| Compound | Space group | System | Theory | Remark | Result |
|---|---|---|---|---|---|
| TeO2 glass | - | Na in an interstitial position (Na_i) | HSE06 | this method failed its lab check; a learned potential made the glass; the carrier often lies away from the defect | standard deviation of the (+1/0) charge transition level above the VBM across sites 0.11 eV |
| InMo4O6 | P4/mbm | - | r2SCAN+U | - | partial DOS of In 5s states at EF per eV and In atom 0.067; partial DOS of In 5p states at EF per eV and In atom 0.35; partial DOS of Mo 4d states at EF per eV and Mo atom 0.20; partial DOS of O 2p states at EF per eV and O atom 0.035 |
| La2IrS | R-3m | - | r2SCAN+rVV10 | - | incompressibility 82 GPa |
| SO3 (sulphur trioxide) | P2_1/c | +2% isotropic strain within the (001) plane | HSE06+D3(BJ) | - | calculated minimum direct band gap 7.511 eV; median optical transition energy 13.12 eV |
| TaWMo2S8 | Pm | - | vdW-DF-cx | - | density of states within about 0.4 eV of the Fermi energy 0.249 states/eV per atom |
| monoclinic gadolinium molybdate | - | - | r2SCAN | - | energy separation between the spin-up and spin-down valence band maxima 0.02 eV; conduction band edge splitting ΔEc between spin channels 0.05 eV |
| GaAs0.4375Sb0.5625–In0.4375Ga0.5625As0.375Sb0.625 heterointerface on InAs(001) | - | - | HSE06+SOC | - | conduction band offset (In0.4375Ga0.5625As0.375Sb0.625 relative to GaAs0.4375Sb0.5625) -0.050 eV; valence band offset (GaAs0.4375Sb0.5625 relative to In0.4375Ga0.5625As0.375Sb0.625) 0.048 eV; calculated band gap Eg of GaAs0.4375Sb0.5625 0.287 eV; calculated band gap Eg of In0.4375Ga0.5625As0.375Sb0.625 0.286 eV |
| Pb2P2O7 (lead pyrophosphate) | P-1 | - | r2SCAN | - | elastic constant C45 1.0 GPa; elastic constant C46 5.0 GPa; elastic constant C56 -0.1 GPa |